Simulation summary

HSE06 run on SrAsH (R3m), -1.5% biaxial strain parallel to (0001) finished: strain perpendicular to the (0001) plane = 1.136 %